DFT results

| crystal | space group | method | net magnetic moment μ [μB per atom] |
|---|---|---|---|
| InNb<sub>4</sub>Te<sub>8</sub> | #44 | r2SCAN+rVV10 | 0.08 |